First-principles data

Ti<sub>2</sub>MoNi (Fm-3m) / PBEsol / conventional cell volume (16 atoms): 224.6 Å³
Cu<sub>2</sub>CdSnO<sub>4</sub> (P-3m1) / MACE-MPA-0 (machine-learned potential) / unit cell volume: 119.8 Å³ / number of formula units Z: 1
LaPt3 (Pm-3m) / PBEsol / cell volume: 72.34 Å³ / number of formula units Z: 1
ZrTiGeSi3 (Pmma) / LDA / cell volume V (12 atoms): 181.9 Å³
Ca<sub>2</sub>ScAl<sub>2</sub>Se<sub>6</sub> (C2) / PET-MAD-S 1.6 (machine-learned potential) / cell volume (Z = 2): 521.8 Å³
Mn(N2H4)(SO4) (Pccn) / r²SCAN / cell volume V (Z = 4): 455.0 Å³ / volume per atom: 9.480 Å³
GdC<sub>2</sub> (Cmcm) / r²SCAN / cell volume (Z = 4): 151.4 Å³ / volume per atom: 12.62 Å³
ZnPd<sub>2</sub>Cu (Fm-3m) / MS0 / volume of the conventional unit cell (Z = 4): 212.2 Å³